Q: What does r2SCAN+rVV10 give for Pd2Ba6I3Cl in C2/m, no. 12?
A: The mean atoms-in-molecules (AIM) basin volume for Ba is 31.5 Å^3, the mean atoms-in-molecules (AIM) basin volume for Pd is 44.9 Å^3, the mean atoms-in-molecules (AIM) basin volume for I is 53.1 Å^3 and the mean atoms-in-molecules (AIM) basin volume for Cl is 33.7 Å^3.

Q: What does r²SCAN give for Pd7MgSi2 in I4/mmm, no. 139?
A: The C11 is 228 GPa, the C12 is 147 GPa, the C13 is 115 GPa, the C33 is 235 GPa, the C44 is 47.7 GPa and the C66 is 96.2 GPa.